bct Sn (I4/mmm) by r²SCAN+rVV10 → peak separation of the ¹¹⁹Sn quadrupole doublet 0.22 mm/s